Q: What does r2SCAN+rVV10 give for Ba2BiTe4 (C2/m)?
A: The volume per atom is 37.1 A^3/atom.

Task: estimate the r2SCAN meta-GGA result for Sr3Rh2Pd2As4 (P-3m1).
Answer: volume per atom 22.5 A^3/atom